TiNbMn4 [R3m]
functional: DFT (r2SCAN)
Ti magnetic moment: -0.69 μB
Nb magnetic moment: -0.54 μB

BaScO3 [Pm-3m]
functional: DFT (r2SCAN)
Sc magnetic moment: -0.03 μB
O magnetic moment: 0.34 μB

Rb3Pu2Br8 [C2/m]
functional: r2SCAN+U
Pu magnetic moment: 5.19 μB

NbMnNiIr [Pmmm]
functional: DFT (r2SCAN)
Nb magnetic moment: -0.49 μB
Mn magnetic moment: 3.24 μB
Ni magnetic moment: 0.14 μB
Ir magnetic moment: 0.11 μB